Computed values

With r²SCAN+SOC, we obtain for strontium diselenite (#2) a valence spin splitting of 0.00 meV, a valence spin splitting coefficient α of 0.00 eV Å, a conduction spin splitting of 0.00 meV and a conduction spin splitting coefficient α of 0.00 eV Å.

With r²SCAN+SOC, we obtain for Br6 Ge1 Hf1 (#12) a valence spin splitting of 0.00 meV, a valence spin splitting coefficient α of 0.00 eV Å, a conduction spin splitting of 0.00 meV and a conduction spin splitting coefficient α of 0.00 eV Å.